DFT results

compound	symmetry	case	theory	remark	result
HfNbNi2	P-1	-	DFT-r2SCAN	-	magnetic moment 0.00 μB/atom
Ti3AuH3	Pm-3n	neutral antisite Ti on the Au sublattice (Ti(Au)), 28 atoms per supercell, pure elements as reference	DFT-r2SCAN	-	formation energy 1.82 eV
Tl2InNpO6	Fm-3m	-	DFT-r2SCAN	-	computed band gap with spin-orbit coupling 0.00 eV
CsAuUS3	Cmcm	-	r²SCAN+rVV10	-	mean Bader basin volume (Cs) 35.7 Å³; mean Bader basin volume (Au) 22.3 Å³; mean Bader basin volume (U) 19.3 Å³; mean Bader basin volume (S) 28.3 Å³
Mg5NiIn	P4/mmm	under biaxial strain of -1.5% in the (001) plane	DFT-PBEsol	-	volume 20.1 Å³/atom
CaRuO3	I4/mcm	-	DFT-HSE06	-	computed gap of one spin 1.73 eV
C12H10HgSe2	P21/c	-	r²SCAN+rVV10 shifted to the HSE06 gap	-	refractive index at long wavelengths 2.06; electronic permittivity 4.26; refractive index at 589 nm 2.17; birefringence at long wavelengths 0.241; birefringence at 589 nm 0.294; Abbe number 13
Sr2Ti2O5 (110) surface	Imma	outermost layer SrO, subsurface TiO2	DFT-r2SCAN	-	work function 1.90 eV
ordered MgTe0.75Se0.25	P-4m2	temperature: 300	Boltzmann equation in PET-MAD, on a structure that the potential relaxed and DFT didn't	-	mean lattice thermal conductivity at 300 K by the Boltzmann equation in a learned potential 11.72 W/(m K); lattice thermal conductivity in its best direction at 300 K by the Boltzmann equation in a learned potential 12.09 W/(m K); lattice thermal conductivity in its worst direction at 300 K by the Boltzmann equation in a learned potential 10.99 W/(m K); ratio of the best direction's lattice thermal conductivity to the worst's at 300 K by the Boltzmann equation in a learned potential 1.10; mean lattice thermal conductivity with one isotope of each element at 300 K by the Boltzmann equation in a learned potential 12.36 W/(m K); mean width of the phonons, as a share of their frequency, at 300 K by the Boltzmann equation in a learned potential 0.73 %
Ca3LaFe4C4	I4mm	-	BEEF-vdW	-	density of states within about 0.4 eV of the Fermi level 0.809 states/eV per atom; energy of mixing from CaFeC and LaFeC in the P4/nmm structure 8.678 meV/atom
MgTi4N5 (101) surface	C2/m	-	DFT-r2SCAN	on (101), next to N and Ti	barrier to splitting gaseous H2 in r2SCAN 0.569 eV; barrier to splitting adsorbed H2 in r2SCAN 0.66 eV; transition-state energy for splitting H2 in r2SCAN 0.57 eV; energy of H2's fragments side by side in r2SCAN 0.34 eV
NaLu2AgO4	P-3m1	-	r²SCAN+rVV10	-	density-of-states mass of the electrons 0.75 mₑ; density-of-states mass of the holes 12.86 mₑ; electrons' least distance to the next band, among the states near their edge 1.59 eV; electron mass in the lightest direction 0.58 mₑ; electron mass in the heaviest direction 0.97 mₑ; distance from the electrons' edge to the other spin's 0.00 eV
BSb	F-43m	H interstitial (H(i))	r²SCAN, against HSE06's band edges	-	defect's donor level, below the conduction-band bottom 0.76 eV; defect's acceptor level, above the valence-band top 0.59 eV; defect's deepest level, from the nearer band edge 0.59 eV; formation energy of interstitial H⁺ at the valence-band top 2.04 eV
NaSH	P21/m	holes	r²SCAN with spin–orbit coupling	-	highest power factor over relaxation time (300 K) 29 ×10¹⁰ W/(m K² s); highest power factor over relaxation time (600 K) 62 ×10¹⁰ W/(m K² s); highest power factor over relaxation time (900 K) 80 ×10¹⁰ W/(m K² s)
amorphous Si-Y-Al-B-O-N (cation ratio Si:Y:Al:B = 43:26:24:7, N/(N+O) = 0.2)	-	-	r²SCAN with HSE06's shift	a learned potential made the glass	computed Tauc gap 5.08 eV; refractive index at 633 nm 1.769
C10H12CuN2O8S2	P21/c	-	r²SCAN+rVV10	-	volume 9.7 Å³/atom